We ran SCAN+rVV10 on Li2MgCl4 (Cmmm) and found that its volume of the conventional unit cell (Z = 2) is 262.8 Å³ and its volume per atom is 18.77 Å³.
When fcc chromium metal is calculated with PBEsol, the volume of the conventional unit cell is 45.72 Å³ and the number of atoms in the cell is 4.
When ordered GeSe₀.₂₅Te₀.₇₅ (C2/m) is calculated with PET-MAD-S 1.6 (machine-learned potential), the volume of the conventional unit cell is 409.2 Å³ and the number of atoms in the cell is 16.
We ran r2SCAN on Ca2Ni2Ga3 (C2/m) and found that its volume of the conventional unit cell (Z = 2) is 255.1 Å³.
We ran PBEsol on CSi₇ (I4̄2m) and found that its volume of the conventional unit cell (16 atoms) is 272.6 Å³.
We ran PBE+U on CuMnV₂O₆ (R3) and found that its volume of the conventional unit cell (hexagonal axes) is 328.5 Å³ and its number of atoms in the cell is 30.
When AgGa₂AsS₂ (F222) is calculated with WC, the volume of the conventional unit cell is 529.7 Å³ and the number of atoms in the cell is 24.
When IrGa (P2₁3) is calculated with r2SCAN, the volume of the conventional unit cell (Z = 4) is 114.8 Å³ and the volume per atom is 14.35 Å³.
When KNaI2 (R-3m) is calculated with PET-MAD-S 1.6 (machine-learned potential), the volume of the conventional unit cell (hexagonal axes) is 459.8 Å³, the number of atoms in the cell is 12 and the volume per atom is 38.32 Å³.
When La₃Ge₃I₂ (C2/m) is calculated with r2SCAN+rVV10, the volume of the conventional unit cell (Z = 4) is 944.3 Å³.
When B₄P₃As (I4̄2m) is calculated with GFN1-xTB (tight binding), the volume of the conventional unit cell is 195.9 Å³ and the number of atoms in the cell is 16.
When Bi2HfO4S (Pc) is calculated with r2SCAN+rVV10, the volume of the conventional unit cell (48 atoms) is 732.5 Å³ and the volume per atom is 15.26 Å³.